Calculations on C17H11NdO11 [#2] with r2SCAN+rVV10 yield a mdh* of 9.2 m0, an effective valence band density of states (300 K) of 7.1e+20 cm^-3 and a splitting of the top two valence bands of 0.00 eV.
With r2SCAN+rVV10, we obtain for Tl2AgCuS2 [Ibam] a mdh* of 2.3 m0, an effective valence band density of states (300 K) of 8.7e+19 cm^-3 and a splitting of the top two valence bands of 0.55 eV.
Calculations on Sr2CN2I2 [#12] with r2SCAN+rVV10 yield a mdh* of 2.6 m0, an effective valence band density of states (300 K) of 1e+20 cm^-3 and a splitting of the top two valence bands of 0.00 eV.
Calculations on the lithium palladium chloride LiPdCl4 [#14] with r2SCAN+rVV10 yield a mdh* of 12 m0, an effective valence band density of states (300 K) of 1.1e+21 cm^-3 and a splitting between the top valence band and the next same-spin band of 0.00 eV.
Calculations on Au2O7Se2 [#32] with r2SCAN+rVV10 yield a mdh* of 23 m0, an effective valence band density of states (300 K) of 2.8e+21 cm^-3 and a splitting of the top two valence bands of 0.00 eV.
Calculations on the nickel cobalt oxide NiCo5O12 [#2] with r2SCAN+U+rVV10 yield a mdh* of 5.1 m0, an effective valence band density of states (300 K) of 2.9e+20 cm^-3 and a splitting between the top valence band and the next same-spin band of 0.01 eV.
With r2SCAN+rVV10, we obtain for the nickel hafnium tin sulfide NiHfSnS3 [#63] a mdh* of 0.88 m0, an effective valence band density of states (300 K) of 2.1e+19 cm^-3 and a splitting of the top two valence bands of 0.01 eV.
With r2SCAN+U+rVV10, we obtain for the calcium manganese iodide CaMnI4 [#12] a mdh* of 2.1 m0, an effective valence band density of states (300 K) of 7.5e+19 cm^-3 and a splitting between the top valence band and the next same-spin band of 0.10 eV.